* lithium iridium oxide Li4IrO5 (P-1): r2SCAN meta-GGA Weiss temperature -187 K
* diiridium phosphide (Fm-3m): r2SCAN meta-GGA E_f -0.47 eV atom⁻¹
* KBaSeBr (P4/mmm): r2SCAN+rVV10 closest Ba–Se contact distance 3.27 Å, closest K–Br contact distance 3.27 Å
* Cu2Ga2SeS3 (C2), H_i center, in the growth regime where the defect forms most readily: r2SCAN with HSE06 band edges (remark: further charges may be stable) defect formation energy at the valence band maximum (q = +1) 1.01 eV, defect formation energy at the valence band maximum (q = 0) 2.27 eV, defect formation energy at the valence band maximum (q = -1) 3.34 eV
* TlAlGeS3 (P21/m), F_S center, on the 2e position, fractional coordinates 0.59, 0.25, 0.91: r2SCAN with HSE06 band edges (+1/0) donor level above the valence band 0.97 eV, (+1/0) donor level below the conduction band 0.14 eV
* sodium copper sulfide Na4Cu2S3 (I41/a): r2SCAN meta-GGA energy above the convex hull 2 meV per atom, atomization energy per atom 3.29 eV atom⁻¹, ρ 2.58 g/cm3
* manganese gallium tantalum oxide MnGaTaO6 (P42nm), calculated at 600 K: r2SCAN+U cubic-to-harmonic force ratio in percent at classical thermal displacements 19, four-phonon share of heat-carrying phonon scattering in per cent 8, percentage of κ_lat carried by phonon coherences 15
* protactinium uranium titanium oxide PaUTi2O8 (P1): r2SCAN+U shifted to the HSE06 gap calculated onset–gap separation (E_onset − E_gap) 0.02 eV, optical absorption edge at 10 μm⁻¹ (direct transitions only) 2.10 eV, direct optical absorption coefficient α at λ = 589 nm 10 per μm, ideal PCE at 0.5 μm absorber thickness (direct transitions only) 29.4 %